With r2SCAN, we obtain for Y3Pt2In3 (P-62m) a distance to the convex hull of 20 meV atom⁻¹, an E_coh of 4.87 eV/atom, a density of states at the Fermi energy of 0.55 per eV per atom, a γ_bare of 10.40 mJ/(mol K²), a theoretical density of 8.92 g cm⁻³ and an E_form (SOC) of -0.989 eV/atom.